First-principles data

Calculations on MgZnCd2Te4 in Amm2, #38 with r²SCAN yield a hole mass (harmonic mean over directions) of 0.276 m_e, a highest zone-centre vibration of the computed cell of 256.7 cm⁻¹ and an energy of mixing from MgZn3Te4 and MgCd3Te4 in the Amm2 structure of 6.190 meV/atom.